{"formula": "Bi₃CoMg₂Ti₃", "sg": "P6₃/mcm", "xc": "r2SCAN+rVV10", "heat of formation [eV per atom]": -0.08}